Simulation summary

- triclinic C$_{14}$N$_{4}$Cl$_{4}$F$_{6}$ (P$\bar{1}$, No. 2): r²SCAN+rVV10 F 2p electron count per atom (filled states) 5.2, occupied F 2p band center relative to the valence band maximum -5.16 eV